Computed values

TiSnTaS6 (P3m1) was studied in r2SCAN+D3(BJ), where its lowest optical phonon at the zone centre (negative if imaginary) equals 23.04 cm⁻¹.
zinc oxide (ZnO) (P3m1) ((0001)-plane biaxial strain: +2.4%, cell clamped out of plane) was studied in r2SCAN, where its lowest optical phonon at the zone centre (negative if imaginary) equals 60.58 cm⁻¹.
Within r2SCAN, Mg2NiAg3 (R-3m) (using the Mg2NiCu3 cell parameters) is found to have a lowest optical phonon at the zone centre (negative if imaginary) of -102.8 cm⁻¹.
Within PBEsol, CsAgCl2 (R-3m) is found to have a lowest optical phonon at the zone centre (negative if imaginary) of 52.70 cm⁻¹.
Within r2SCAN, K2AgSb (Cmcm) ([100] axis strained uniaxially by -2.25%) is found to have a lowest optical phonon at the zone centre (negative if imaginary) of 55.48 cm⁻¹, a mean electronic relative permittivity of 6.503 and a long-wavelength refractive index (mean over directions) of 2.550.
Within SevenNet-0 (machine-learned potential), Co2FePd5 (I4/mmm) is found to have a lowest optical phonon at the zone centre (negative if imaginary) of 78.02 cm⁻¹.
Within Stillinger-Weber (force field), Zn4SSe2Te (P3m1) is found to have a lowest optical phonon at the zone centre (negative if imaginary) of 51.88 cm⁻¹.
Within PBEsol, Rb2NaAgTiS4 (C222) (using the Rb2NaAgTiSe4 cell parameters) is found to have a lowest optical phonon at the zone centre (negative if imaginary) of 12.56 cm⁻¹, a mean electronic relative permittivity of 3.868 and a long-wavelength refractive index (mean over directions) of 1.967.
Within r2SCAN, CaYAsS (R3m) is found to have a lowest optical phonon at the zone centre (negative if imaginary) of 138.7 cm⁻¹, a mean lattice thermal conductivity at 300 K of 7.529 W/(m K), a lattice thermal conductivity across the c axis at 300 K of 8.367 W/(m K), a lattice thermal conductivity along the c axis at 300 K of 5.852 W/(m K) and a mean lattice thermal conductivity at 300 K with a single isotope of each element of 7.639 W/(m K).
TaNbPt2 (C2/m) (under biaxial strain of +0.8% in the (001) plane) was studied in PBEsol, where its lowest optical phonon at the zone centre (negative if imaginary) equals 75.40 cm⁻¹.
Within r2SCAN, lanthanum oxyselenide (La2O2Se) (P-3m1) (at 0.5 GPa) is found to have a lowest optical phonon at the zone centre (negative if imaginary) of 102.0 cm⁻¹, a mean lattice thermal conductivity at 300 K of 10.70 W/(m K), a lattice thermal conductivity across the c axis at 300 K of 11.44 W/(m K), a lattice thermal conductivity along the c axis at 300 K of 9.210 W/(m K) and a mean lattice thermal conductivity at 300 K with a single isotope of each element of 10.91 W/(m K).
MoIr3 (P63/mmc) (+1.5% biaxial strain in the (0001) plane) was studied in PBEsol, where its lowest optical phonon at the zone centre (negative if imaginary) equals 97.10 cm⁻¹.
Within HSE06, CdCuOS (P4/nmm) (under biaxial strain of -1.5% in the (100) plane) is found to have a lowest optical phonon at the zone centre (negative if imaginary) of -169.9 cm⁻¹.
Cu2HgSnSe2Te2 (Fmm2) ([010] axis strained uniaxially by -1%) was studied in PBEsol, where its lowest optical phonon at the zone centre (negative if imaginary) equals 34.07 cm⁻¹.
In3GaP2Sb2 (C2) (under biaxial strain of +1% in the (100) plane) was studied in r2SCAN, where its lowest optical phonon at the zone centre (negative if imaginary) equals 55.29 cm⁻¹.
ZrV4Mo (F-43m) was studied in GAM, where its lowest optical phonon at the zone centre (negative if imaginary) equals 171.8 cm⁻¹.
Within EAM (force field), TaTiW (Imma) is found to have a lowest optical phonon at the zone centre (negative if imaginary) of -86.58 cm⁻¹.
Within PET-OMat-S (machine-learned potential), Hf3Zr3PtSb2 (P-62m) is found to have a lowest optical phonon at the zone centre (negative if imaginary) of 80.27 cm⁻¹.
Zr2AgZn (P4/mmm) was studied in rev-vdW-DF2, where its lowest optical phonon at the zone centre (negative if imaginary) equals 102.1 cm⁻¹.
Y2TiMoO8 (I-4) was studied in PBEsol, where its lowest optical phonon at the zone centre (negative if imaginary) equals 96.49 cm⁻¹, its mean electronic relative permittivity equals 5.107, its long-wavelength refractive index (mean over directions) equals 2.260 and its birefringence (extraordinary less ordinary index) equals -0.075.
Within PBEsol, ZrIn2Zn (I4/mmm) is found to have a lowest optical phonon at the zone centre (negative if imaginary) of 70.93 cm⁻¹, a resistivity from phonons at 300 K (in the basal plane) of 29.71 μΩ cm, a resistivity from phonons at 300 K (along c) of 27.40 μΩ cm, an electron-phonon coupling constant λ of 0.508 and an electrons' mean free path at 300 K of 4.358 nm.
Within SevenNet-0 (machine-learned potential), Y2Rh (Fm-3m) is found to have a lowest optical phonon at the zone centre (negative if imaginary) of 98.09 cm⁻¹.
Y3AsBi2 (P-3m1) was studied in r2SCAN, where its lowest optical phonon at the zone centre (negative if imaginary) equals 71.28 cm⁻¹.
tin(II) iodide (SnI2) (R-3m) was studied in rev-vdW-DF2, where its lowest optical phonon at the zone centre (negative if imaginary) equals 64.20 cm⁻¹, its mean lattice thermal conductivity at 300 K equals 0.850 W/(m K), its lattice thermal conductivity across the c axis at 300 K equals 1.026 W/(m K), its lattice thermal conductivity along the c axis at 300 K equals 0.497 W/(m K) and its mean lattice thermal conductivity at 300 K with a single isotope of each element equals 0.852 W/(m K).